Simulation summary

Task: estimate the HSE06 result for a Cl substitutional on O neighboring a Ge substitutional on Al in α-alumina.
Answer: pair binding energy for Cl_O⁺ + Ge_Al⁺ -> (Cl_O-Ge_Al)²⁺ (energy cost of separating the pair) -0.59 eV, pair binding energy for Cl_O⁺ + Ge_Al⁻ -> (Cl_O-Ge_Al)⁰ (energy cost of separating the pair) 1.19 eV and pair binding energy for Cl_O⁺ + Ge_Al²⁻ -> (Cl_O-Ge_Al)⁻ (energy cost of separating the pair) 1.99 eV

Q: What does r2SCAN give for monoclinic Zn₆PtPd₂ (C2/c)?
A: The per-atom electron population of the occupied Pd(4d) states is 9.6, the occupied Pd 4d band center relative to the Fermi level is -3.55 eV, the per-atom electron population of the occupied Pt(5d) states is 9.4, the occupied Pt 5d band center relative to the Fermi level is -3.74 eV, the per-atom electron population of the occupied Zn(3d) states is 10 and the occupied Zn 3d band center relative to the Fermi level is -7.76 eV.

Task: estimate the r2SCAN result for tetragonal AlAg₂BO₄ (I-4) (300 K).
Answer: median mean free path of heat-carrying phonons 5.4 nm, median group velocity of heat-carrying phonons 2.4 km s⁻¹ and τ_median of heat-conducting phonons 4.1 ps

Q: What does OFR2 give for orthorhombic triuranium octoxide (U₃O₈) (Cmmm) (C222 starting geometry) (remark: doubtful: it includes the strain energy of another functional's geometry)?
A: The E_form is -3.27 eV per atom.
As measured, U3O8 (Amm2) has a formation enthalpy of -854.4 kcal/mol (298 K, combustion calorimetry).

Task: estimate the PBEsol result for monoclinic Ag₃CuBa₂O₄ (C2/m).
Answer: mh* (harmonic average over directions) 0.704 m_e

Q: What does r2SCAN give for tetragonal CoLa₂Ca₂ (P4/mmm)?
A: The mean imaginary dielectric constant ε₂ due to interband transitions at wavelengths of 800 to 2500 nm is 34.

Task: estimate the r2SCAN result for half-Heusler SnAlLi (F-43m).
Answer: E_above_hull 32 meV/atom, cohesive energy Ec 3.01 eV per atom, D_calc 3.86 g/cm^3 and formation enthalpy with spin-orbit coupling -0.199 eV per atom

Task: estimate the HSE06 result for trigonal Sc₂LiRb₃Cl₉ (P-3m1).
Answer: magnitude of the largest Sc magnetic moment within atomic spheres 0.33 μ_B

Task: estimate the r²SCAN+rVV10 with HSE06 band edges result for the InGaO₃ (0001) (P6₃/mmc)/BAs (111)B (F-43m) heterointerface.
Answer: VBO (InGaO₃ relative to BAs) -3.77 eV and CBO (InGaO₃ relative to BAs) -2.22 eV

Task: estimate the r2SCAN result for tetragonal PtMg₂SrGe (I4mm).
Answer: Sr-site Vzz 6.00 ×10²¹ V/m², electric field gradient asymmetry η at the strontium nucleus 0.00, magnitude of e²qQ/h at the Sr site 44.3 MHz, frequency of the uppermost Sr NQR line 7.38 MHz, Mg-site Vzz -0.89 ×10²¹ V/m² and electric field gradient asymmetry η at the magnesium nucleus 0.56

Task: estimate the r²SCAN+D4 result for tetragonal yttrium chromate(V) (YCrO₄) (I4₁/amd).
Answer: E_form -2.88 eV per atom

Q: What does r²SCAN+rVV10 with HSE06 band edges give for the H interstitial in cadmoselite (cadmium selenide) (remark: further charges may be stable)?
A: The (+/-) level relative to the valence band maximum is 1.53 eV and the (+/-) level's depth below the conduction band minimum is 0.05 eV.

Q: What does r2SCAN give for tetragonal Au₂YSb (I4/mmm)?
A: The Drude plasma energy ħΩ_p is 6.04 eV, the √⟨v_F²⟩ is 9.41 ×10⁵ m/s, the bulk resistivity × electron mean free path is 13.4 ×10⁻¹⁶ Ω m², the lowest free-carrier plasma energy is 5.51 eV, the highest plasma frequency ωp in any direction is 6.98 eV and the ρλ along the most favorable axis is 10.8 ×10⁻¹⁶ Ω m².

Q: What does HSE06 give for orthorhombic CuBiS₃ (Pnma)?
A: The computed E_gap is 0.80 eV.

Q: What does r²SCAN+rVV10 with HSE06 band edges give for a N substitutional on Se in hexagonal tungsten sulfoselenide (WSeS) (P-6m2)?
A: The acceptor ionization energy (0/-) is 0.48 eV and the (0/-) level's depth below the conduction band minimum is 0.70 eV.

Task: estimate the rVV10 result for a free-standing 2D crystal of rhombohedral nickel(II) telluride (NiTe) (R3m) (layer count 1).
Answer: energy of cleavage 0.63 J m⁻²

Task: estimate the PBEsol result for Sn2GeSTe2 (P3m1).
Answer: computed E_gap 0.18 eV

Task: estimate the r²SCAN with HSE06 band edges result for an As monovacancy in tetragonal Ca₄AsPO (I4mm) (growth conditions most conducive to defect formation) (remark: further charges may be stable).
Answer: formation energy with the Fermi level at midgap 0.13 eV

Task: estimate the r²SCAN+rVV10 with HSE06 band edges result for an O substitutional on Cl in monoclinic DyNa₃Cl₆ (P2₁/c) (4e site (0.25, 0.69, 0.42)).
Answer: photoluminescence linewidth at 300 K for recombination of a conduction-band electron with the defect in charge state 0 0.79 eV

Q: What does r²SCAN+rVV10 give for trigonal Na₂N₂H₁₈B₁₂ (P-3m1)?
A: The electron effective mass m* (in-plane) is 0.50 m_e, the conduction-band density-of-states effective mass is 0.49 m_e, the effective conduction band density of states (300 K) is 8.7e+18 cm^-3, the energy separation to the next conduction band is 1.18 eV, the hole mass is 5.3 m_e and the m*_DOS,h is 17 m_e.

Task: estimate the LDA result for rhombohedral VBaH₆ (R-3).
Answer: mean density of states in a window of roughly ±0.2 eV centred on EF 0.803 states/eV per atom, electron spin polarization in an energy window around EF 93.67 % and largest local magnetic moment (spin contribution) 1.055 μ_B

Q: What does r2SCAN give for Sr2PtAu (P4/mmm)?
A: The Sr-site Vzz is 0.10 ×10²¹ V/m², the electric field gradient asymmetry η at the strontium nucleus is 0.00, the magnitude of e²qQ/h at the Sr site is 0.712 MHz and the frequency of the uppermost Sr NQR line is 0.119 MHz.

Q: What does r2SCAN give for monoclinic Cu₄Pt₂La₃ (C2/m)?
A: The computed Eg (with SOC) is 0.00 eV.

Task: estimate the r²SCAN+U result for rhombohedral Mn₃Sn₂VP₆O₂₄ (R3).
Answer: net magnetization 0.39 μB/atom

Q: What does r2SCAN give for Sr2Au3Al (Pmm2)?
A: The Al-site Vzz is 3.92 ×10²¹ V/m², the electric field gradient asymmetry η at the aluminum nucleus is 0.18, the magnitude of e²qQ/h at the Al site is 13.9 MHz and the frequency of the uppermost Al NQR line is 4.14 MHz.

Task: estimate the HSE06 result for a random alloy of Ba4Nb1.75Ta0.25O9 (P63/m).
Answer: computed E_gap 5.19 eV

Task: estimate the r2SCAN result for Hf3Zr3RhBi2 (P-62m).
Answer: atomic volume 22.2 Å3/atom

Q: What does r2SCAN give for hexagonal CdCaGe (P-62m)?
A: The E_form is -0.58 eV per atom.

Task: estimate the r2SCAN result for tetragonal PtIr₂Nb (P4/mmm).
Answer: interband imaginary permittivity ε″ at 3 eV 36 and interband imaginary permittivity ε″ at 5 eV 11

Task: estimate the RPBE result for bixbyite indium oxide.
Answer: static k value 12.6

Q: What does r²SCAN+rVV10 give for C4H5EuN2O7S (P21/c)?
A: The d ln M/d ln V is 0.05 and the bulk modulus under hydrostatic loading is 35.2 GPa.

Task: estimate the r²SCAN+rVV10 result for K4Ta3NbO12 (Im-3m) (remark: doubtful).
Answer: mh* (harmonic average over directions) 1.452 m_e